Simulation summary

r²SCAN+rVV10 gives the potassium zinc arsenide KZnAs (space group P63/mmc, #194) (600 K) a frequency below which heat is carried in 100 nm grains (50%) of 74 cm-1 and a frequency below which heat is carried in 100 nm grains (90%) of 158 cm-1.
r2SCAN gives the magnesium aluminum tin oxide MgAl2SnO6 (space group R3, #146) a lowest optical phonon at the zone centre (negative if imaginary) of 224.0 cm⁻¹, a mean electronic relative permittivity of 3.398, a long-wavelength refractive index (mean over directions) of 1.843 and a birefringence (extraordinary less ordinary index) of -0.038.
PBEsol predicts that ordered CsGaBr0.5Cl2.5 (space group P1, #1) (-1% isotropic strain within the (001) plane) (remark: without LO-TO splitting) has a highest zone-center phonon frequency of 357 cm⁻¹.
r2SCAN predicts that epsilon-Bi2O3 (space group Pccn, #56) has a median energy of the optical transitions of 6.360 eV.
r2SCAN gives the Mg-Al compound Mg2Al (space group Cmcm, #63) a width of hyperbolic range of 0.00 eV and a mean interband ε2 from 800 to 2500 nm of 77.
r2SCAN gives fluorite-type CoSi2 (300 K) a cubic forces at classical thermal displacements percent of harmonic of 17, a four phonon percent of heat carrying phonons scattering of 5 and a tunnelling percent of conductivity of 1.
HSE06 gives Ca2Fe3MnO12Sr2 (space group Pm, #6) a calculated band gap of 0.00 eV.
r2SCAN gives the (011) face of tungsten manganese boride WMn2B4 (space group Immm, #71) (B termination above B and Mn) a work function of 4.86 eV.
r²SCAN+D3(BJ) gives Kr (space group P63/mmc) a volume of 46.3 Å³ per atom.
r²SCAN+rVV10 predicts that the niobium sulfide Nb5S2 (space group I4/mmm, #139) has a permittivity at 633 nm (ε1) of -3.5 and a permittivity at 633 nm (ε2) of 23.
r2SCAN gives Mg2RhPd (space group P4/mmm) a bulk modulus of 116 GPa.
r2SCAN predicts that ordered Ge0.125Si0.875(100) surface (space group P1, #1) (remark: may be polar) has a surface energy of 1.61 J/m².
r²SCAN+rVV10 gives melt-quenched amorphous 59.2SiO2-12.4La2O3-22.5TiO2-5.9Al2O3 (mol%) (remark: a learned potential made the glass) a mean Born charge (Al) of 2.84 e, a mean Born charge (La) of 4.05 e, a mean Born charge (O) of -1.95 e, a mean Born charge (Si) of 3.39 e and a mean Born charge (Ti) of 4.16 e.
r²SCAN+rVV10 predicts that Fddd TiSi2(111) on P31c Si3N4(10-10) has a shortest distance across of 1.74 Å and an interface dipole of 0.47 eV.
HSE06 + spin-orbit coupling gives n-type conduction in barium platinum hafnium oxide Ba2PtHfO6 (space group Fm-3m, #225) a highest power factor over relaxation time (300 K) of 38 ×10¹⁰ W/(m K² s), a highest power factor over relaxation time (600 K) of 87 ×10¹⁰ W/(m K² s) and a highest power factor over relaxation time (900 K) of 130 ×10¹⁰ W/(m K² s).
r²SCAN + spin-orbit coupling predicts that holes in Sr2NCl (space group R-3m) (remark: The holes are so heavy that they may hop rather than move in bands, which the calculation assumes) has a Seebeck coefficient at 600 K (doping 1e+18 per cm³) of 943 μV/K, a Seebeck coefficient at 600 K (doping 1e+19 per cm³) of 745 μV/K, a Seebeck coefficient at 600 K (doping 1e+20 per cm³) of 547 μV/K and a Seebeck coefficient at 600 K (doping 1e+21 per cm³) of 350 μV/K.